First-principles data

BeAl₂Te₃Se (P1, #1) | WC (remark: doubtful: it includes the strain energy of another functional's geometry) | ΔH_mix relative to BeAl₂Te₄ (I4̄) and BeAl₂Se₄ (I4̄): 13.09 meV atom⁻¹